LiMg3Hg intermetallic in Cmcm; the Boltzmann equation for a metal (r2SCAN, scaled by Ziman's formula, with PBEsol's spin-orbit correction); electrical resistivity due to phonon scattering at 77 K in the Ziman approximation, using r2SCAN with any correction for spin-orbit interaction: 1.28 μΩ-cm
Sc6ZrAl intermetallic in Cmmm; DFT-r2SCAN; N(EF): 1.00 per eV per atom
RhCo3Ag3Au intermetallic in P-4m2, on the lattice of RhCo3Ag3Cu; BEEF-vdW; net magnetic moment μ: 0.74 μB/atom
lithium oxide Li2O2 in Pnma; DFT-r2SCAN; αe: 4.80; binding energy of the electron polaron: 400 meV; hole Fröhlich coupling constant: 5.05; hole polaron binding energy: 410 meV; mean energy of the longitudinal polar phonons: 74 meV
Cu2AlBSe4 in I-4, (103) surface; DFT-r2SCAN; surface energy per unit area: 0.52 J/m2
SnPt2S4Se2 in P3m1; MVS; theoretical smallest valence-to-conduction band gap at the same k-point: 1.388 eV
Ra2PbSe3 in Immm; r2SCAN+rVV10; splitting of the top two valence bands: 0.10 eV
calcium tantalum oxide Ca2Ta2O7 in Cmc21, (110) face, terminated by CaO over O; DFT-r2SCAN; surface energy per unit area: 1.23 J/m2
TaRh2Ga intermetallic in I4/mmm, on the lattice of HfRh2Ga; vdW-DF-C09; electronic DOS in a window of about ±0.2 eV centered on the Fermi energy: 0.709 states/eV per atom; average electron speed at the Fermi level: 2.781 10⁵ m/s
palladium sulfide Pd3S in Cmcm; r2SCAN + spin-orbit coupling (remark: The undoped crystal's own electrons and holes change the coefficient by 10 μV/K or more up to 10²¹ per cm³ at 300 K, up to 10²¹ at 600 K and up to 10²¹ at 900 K, and the second set's often at heavier doping and lower temperature too. Those values, of which some even have their sign reversed, hang on the overlap, and on giving electrons and holes the same relaxation time. r2SCAN can close a real gap. HSE06 gives these bands no gap); a-axis Seebeck coefficient αa (undoped, T = 300 K): 2 μV K⁻¹; a-axis Seebeck coefficient αa (undoped, T = 600 K): -1 μV K⁻¹; a-axis Seebeck coefficient αa (undoped, T = 900 K): -5 μV K⁻¹; Seebeck coefficient Sb of the undoped material at 300 K: 6 μV K⁻¹; Seebeck coefficient Sb of the undoped material at 600 K: -5 μV K⁻¹; Seebeck coefficient Sb of the undoped material at 900 K: -17 μV K⁻¹
potassium gallium aluminum bromide KGaAl2Br8 in R-3; r2SCAN+rVV10; occupation n_3p per K atom: 6.0; barycentre of the filled part of the K 3p band referenced to the valence band edge Ev: -12.90 eV; occupation n_4s per Ga atom: 2.0; barycentre of the filled part of the Ga 4s band referenced to the valence band edge Ev: -2.60 eV; occupation n_4p per Ga atom: 0.8; occupation n_3p per Al atom: 1.6
cubic CdSe(100) with an AlSb(100) overlayer, coincidence cell 3; r2SCAN+rVV10 with dielectric-dependent hybrid r2SCAN band edges; Ev(AlSb) - Ev(CdSe): 1.02 eV